Simulation summary

* Sc3TiCu4 (P4/mmm, #123): r2SCAN E_hull 29 meV per atom, E_coh 4.25 eV per atom, Fermi-level density of states 0.61 per eV per atom, Sommerfeld constant without mass enhancement 11.60 mJ/(mol K²), crystal density 5.57 g/cm^3
* LaY2Pd (Pnma, #62): r2SCAN E_hull 12 meV per atom, E_coh 4.53 eV per atom, Fermi-level density of states 0.72 per eV per atom, Sommerfeld constant without mass enhancement 6.80 mJ/(mol K²), crystal density 5.87 g/cm^3
* Pt12ZnGa3 (P4/mmm, #123): r2SCAN E_hull 19 meV per atom, E_coh 5.32 eV per atom, Fermi-level density of states 0.75 per eV per atom, Sommerfeld constant without mass enhancement 28.3 mJ/(mol K²), crystal density 18.23 g/cm^3, spin-orbit-corrected formation energy per atom -0.403 eV per atom
* NiPtGa6 (C2/m, #12): r2SCAN E_hull 82 meV per atom, E_coh 3.72 eV per atom, Fermi-level density of states 0.35 per eV per atom, Sommerfeld constant without mass enhancement 6.64 mJ/(mol K²), crystal density 8.20 g/cm^3, spin-orbit-corrected formation energy per atom -0.293 eV per atom
* GdCuSb2 (P4/nmm, #129): r2SCAN E_hull 0.0 meV per atom, E_coh 3.95 eV per atom, Fermi-level density of states 0.30 per eV per atom, Sommerfeld constant without mass enhancement 2.84 mJ/(mol K²), crystal density 8.33 g/cm^3, spin-orbit-corrected formation energy per atom -0.703 eV per atom
* Zr2MoZn (P4/mmm, #123): r2SCAN E_hull 25 meV per atom, E_coh 4.81 eV per atom, Fermi-level density of states 0.91 per eV per atom, Sommerfeld constant without mass enhancement 8.60 mJ/(mol K²), crystal density 7.66 g/cm^3
* K2Cu2IrO6 (R-3m, #166): r2SCAN+U E_hull 123 meV per atom, Fermi-level density of states 0.36 per eV per atom, Sommerfeld constant without mass enhancement 9.3 mJ/(mol K²), crystal density 5.23 g/cm^3, spin-orbit-corrected formation energy per atom -1.055 eV per atom
* Y4SnTeSe2 (P2/m, #10): r2SCAN+rVV10 E_hull 26 meV per atom, E_coh 5.26 eV per atom, Fermi-level density of states 0.34 per eV per atom, Sommerfeld constant without mass enhancement 6.40 mJ/(mol K²), crystal density 5.93 g/cm^3, spin-orbit-corrected formation energy per atom -1.664 eV per atom
* SrCu3Cr4O12 (Im-3, #204): r2SCAN+U E_hull 42 meV per atom, Fermi-level density of states 0.22 per eV per atom, Sommerfeld constant without mass enhancement 10.4 mJ/(mol K²), crystal density 5.84 g/cm^3
* ScNiCuSi2 (I-4m2, #119): r2SCAN E_hull 3 meV per atom, E_coh 5.05 eV per atom, Fermi-level density of states 0.36 per eV per atom, Sommerfeld constant without mass enhancement 4.25 mJ/(mol K²), crystal density 5.27 g/cm^3
* ZrRhPdPt (Pmmm, #47): r2SCAN E_hull 18 meV per atom, E_coh 6.14 eV per atom, Fermi-level density of states 0.82 per eV per atom, Sommerfeld constant without mass enhancement 7.72 mJ/(mol K²), crystal density 13.05 g/cm^3, spin-orbit-corrected formation energy per atom -0.905 eV per atom
* Zr2Nb2C3 (C2/m): r2SCAN E_hull 0.0 meV per atom, E_coh 7.56 eV per atom, Fermi-level density of states 0.30 per eV per atom, Sommerfeld constant without mass enhancement 4.90 mJ/(mol K²), crystal density 6.95 g/cm^3
* La4SbS3 (Pmmm, #47): r2SCAN+rVV10 E_hull 62 meV per atom, E_coh 5.79 eV per atom, Fermi-level density of states 0.52 per eV per atom, Sommerfeld constant without mass enhancement 9.84 mJ/(mol K²), crystal density 5.79 g/cm^3, spin-orbit-corrected formation energy per atom -2.169 eV per atom
* IrSnAs (P21/c): r2SCAN E_hull 81 meV per atom, E_coh 4.76 eV per atom, Fermi-level density of states 0.38 per eV per atom, Sommerfeld constant without mass enhancement 2.70 mJ/(mol K²), crystal density 10.53 g/cm^3, spin-orbit-corrected formation energy per atom -0.335 eV per atom
* YCrMnSi2 (I-4m2, #119): r2SCAN E_hull 0.0 meV per atom, E_coh 4.65 eV per atom, Fermi-level density of states 0.34 per eV per atom, Sommerfeld constant without mass enhancement 3.95 mJ/(mol K²), crystal density 4.96 g/cm^3
* YNiSi (Pnma, #62): r2SCAN E_hull 9 meV per atom, E_coh 5.31 eV per atom, Fermi-level density of states 0.55 per eV per atom, Sommerfeld constant without mass enhancement 3.93 mJ/(mol K²), crystal density 5.73 g/cm^3
* KUTiTe5 (Pmma, #51): r2SCAN+rVV10 E_hull 21 meV per atom, E_coh 4.00 eV per atom, Fermi-level density of states 0.30 per eV per atom, Sommerfeld constant without mass enhancement 5.68 mJ/(mol K²), crystal density 6.20 g/cm^3, spin-orbit-corrected formation energy per atom -0.961 eV per atom
* Sr3LaAg4 (P4/mmm, #123): r2SCAN E_hull 44 meV per atom, E_coh 2.84 eV per atom, Fermi-level density of states 0.86 per eV per atom, Sommerfeld constant without mass enhancement 16.16 mJ/(mol K²), crystal density 5.92 g/cm^3
* Ba2IrPtIn4 (Amm2, #38): r2SCAN E_hull 0.0 meV per atom, E_coh 3.95 eV per atom, Fermi-level density of states 0.41 per eV per atom, Sommerfeld constant without mass enhancement 7.68 mJ/(mol K²), crystal density 8.74 g/cm^3, spin-orbit-corrected formation energy per atom -0.632 eV per atom
* ScMnFeGe2 (I-4m2, #119): r2SCAN E_hull 30 meV per atom, E_coh 4.36 eV per atom, Fermi-level density of states 0.50 per eV per atom, Sommerfeld constant without mass enhancement 5.90 mJ/(mol K²), crystal density 6.36 g/cm^3
* CaMnTa2N4 (Cmcm): r2SCAN E_hull 95 meV per atom, E_coh 6.19 eV per atom, Fermi-level density of states 0.05 per eV per atom, Sommerfeld constant without mass enhancement 0.88 mJ/(mol K²), crystal density 9.34 g/cm^3, spin-orbit-corrected formation energy per atom -1.138 eV per atom
* HfTi2Zn3 (P4/mmm, #123): r2SCAN E_hull 29 meV per atom, E_coh 3.59 eV per atom, Fermi-level density of states 0.24 per eV per atom, Sommerfeld constant without mass enhancement 3.36 mJ/(mol K²), crystal density 8.12 g/cm^3, spin-orbit-corrected formation energy per atom -0.229 eV per atom
* NbPd3Zn2 (P4/mmm, #123): r2SCAN E_hull 6 meV per atom, E_coh 4.12 eV per atom, Fermi-level density of states 0.40 per eV per atom, Sommerfeld constant without mass enhancement 5.58 mJ/(mol K²), crystal density 10.27 g/cm^3
* Mn6Co5Ni (Immm, #71): r2SCAN E_hull 55 meV per atom, E_coh 4.13 eV per atom, Fermi-level density of states 0.68 per eV per atom, Sommerfeld constant without mass enhancement 19.3 mJ/(mol K²), crystal density 8.13 g/cm^3
* Cu4AuGa2 (Immm, #71): r2SCAN E_hull 40 meV per atom, E_coh 3.61 eV per atom, Fermi-level density of states 0.31 per eV per atom, Sommerfeld constant without mass enhancement 5.11 mJ/(mol K²), crystal density 10.21 g/cm^3, spin-orbit-corrected formation energy per atom -0.090 eV per atom
* tetragonal LaC2 (I4/mmm): r2SCAN E_hull 0.0 meV per atom, E_coh 6.71 eV per atom, Fermi-level density of states 0.33 per eV per atom, Sommerfeld constant without mass enhancement 2.34 mJ/(mol K²), crystal density 5.26 g/cm^3; vs observed: density 5.3 g/cm³ (C11 type, tetragonal)
* Mn2Pt2O7 (Fd-3m, #227): r2SCAN+U E_hull 58 meV per atom, Fermi-level density of states 0.25 per eV per atom, Sommerfeld constant without mass enhancement 6.6 mJ/(mol K²), crystal density 8.64 g/cm^3, spin-orbit-corrected formation energy per atom -1.276 eV per atom
* Ti2Co3Ni (R-3m, #166): r2SCAN E_hull 72 meV per atom, E_coh 4.96 eV per atom, Fermi-level density of states 0.85 per eV per atom, Sommerfeld constant without mass enhancement 12.00 mJ/(mol K²), crystal density 7.35 g/cm^3
* Ba2HoCu4O8 (Cmmm): r2SCAN E_hull 0.0 meV per atom, Fermi-level density of states 0.15 per eV per atom, Sommerfeld constant without mass enhancement 5.2 mJ/(mol K²), crystal density 6.81 g/cm^3, total magnetization excluding 4f moments 0.00 μB per formula unit; vs observed: density 6.7 g/cm³
* Ba3Au3Sn8 (C2/m, #12): r2SCAN E_hull 96 meV per atom, E_coh 3.53 eV per atom, Fermi-level density of states 0.30 per eV per atom, Sommerfeld constant without mass enhancement 9.9 mJ/(mol K²), crystal density 7.76 g/cm^3, spin-orbit-corrected formation energy per atom -0.499 eV per atom
* NbFeGa (P-62m, #189): r2SCAN E_hull 142 meV per atom, E_coh 4.81 eV per atom, Fermi-level density of states 0.40 per eV per atom, Sommerfeld constant without mass enhancement 2.82 mJ/(mol K²), crystal density 8.34 g/cm^3
* Ti3Zn4Al2 (C2/m, #12): r2SCAN E_hull 36 meV per atom, E_coh 3.33 eV per atom, Fermi-level density of states 0.54 per eV per atom, Sommerfeld constant without mass enhancement 11.43 mJ/(mol K²), crystal density 5.58 g/cm^3